Calculated properties

At the GGA-PBEsol level, HgCd3Se4 in P-43m, no. 215 shows a volume of the unit cell of 226.4 Å³, a number of atoms in the cell of 8 and a volume per atom of 28.30 Å³.

At the r2SCAN+rVV10 level, Ta8In in I4/mmm, no. 139 shows a unit cell volume of 328.4 Å³ and a number of formula units Z of 2.

At the r²SCAN level, NiAgCu2 in I-4m2 shows a volume of the unit cell of 101.1 Å³ and a number of atoms in the cell of 8.

According to r²SCAN, LuNi4Cd in F-43m has a volume of the conventional unit cell (24 atoms) of 330.1 Å³ and a volume per atom of 13.75 Å³.

According to r2SCAN+rVV10, KNa5Bi2 in P4/mmm, no. 123 has a unit cell volume of 227.7 Å³ and a number of atoms in the cell of 8.

According to r²SCAN, high-pressure spodumene (LiAlSi2O6) has a volume of the unit cell of 386.0 Å³ and a number of atoms in the cell of 40.

At the r²SCAN level, cesium strontium bromide in Pnma, no. 62 shows a cell volume of 822.4 Å³ and a number of formula units Z of 4.

At the GGA-PBE level, marcasite-type ruthenium diantimonide shows a volume of the conventional unit cell (Z = 2) of 130.8 Å³ and a volume per atom of 21.80 Å³.

According to MS2, clausthalite (lead selenide) has a unit-cell volume of 231.1 Å³, a number of atoms in the cell of 8 and a volume per atom of 28.89 Å³.

According to MACE-MPA-0 (machine-learned potential), MgZn3SeTe3 in Pmm2, no. 25 has a unit cell volume of 233.8 Å³, a number of formula units Z of 1 and a volume per atom of 29.23 Å³.

At the HSE level, Mg3Y2Co2 in Cmmm, no. 65 shows a unit cell volume (Z = 2) of 297.5 Å³.

According to r²SCAN, scheelite-type zirconium germanate has a conventional cell volume (Z = 4) of 252.2 Å³.

According to r²SCAN, Co2ZrTi2Ge4 in C2/m, no. 12 has a unit cell volume of 271.1 Å³ and a number of formula units Z of 2.

According to r2SCAN+D3(BJ), Se3S in P1, no. 1 has a unit-cell volume (4 atoms) of 113.4 Å³.

According to vdW-DF, RuIr in P-3m1, no. 164 has a unit cell volume of 58.80 Å³, a number of formula units Z of 2 and a volume per atom of 14.70 Å³.

According to EAM (force field), Ta2W2Mo in I4mm, no. 107 has a unit-cell volume (10 atoms) of 165.7 Å³.